r2SCAN+rVV10 gives Tl<sub>4</sub>SeIF [P2<sub>1</sub>/m, #11] an E above hull of 34 meV per atom, an energy of cohesion of 2.97 eV atom⁻¹, a ρ<sub>calc</sub> of 8.14 g/cm3 and a ΔE<sub>f</sub> with SOC of -0.824 eV atom⁻¹.